DFT results

[r2SCAN] Sc₅Mg₄Rh (No. 123): DOS(EF) = 0.83 per eV per atom
[r2SCAN] Au₃Al (No. 59): DOS(EF) = 0.28 per eV per atom
[r2SCAN+rVV10] YSnSe (No. 139): DOS(EF) = 0.38 per eV per atom
[r2SCAN] Ti6VAl3 (P21/m): DOS(EF) = 0.69 per eV per atom
[r2SCAN] La₆Ag₃Zn (No. 11): DOS(EF) = 0.96 per eV per atom
[r2SCAN] CeIrAl (No. 62): DOS(EF) = 0.97 per eV per atom
[r2SCAN] HgCr₅Se₈ (No. 12): DOS(EF) = 0.29 per eV per atom
[r2SCAN+rVV10] La₆SbAs₂P₃ (No. 12): DOS(EF) = 0.041 per eV per atom
[r2SCAN] TaRhPd (No. 63): DOS(EF) = 0.27 per eV per atom
[r2SCAN] La₃Y₂NbN₆ (No. 12): DOS(EF) = 0.23 per eV per atom
[r2SCAN] Hf4MnRu5 (P4/mmm): DOS(EF) = 0.38 per eV per atom
[r2SCAN] YMn₂Ge₂ (No. 139): DOS(EF) = 0.48 per eV per atom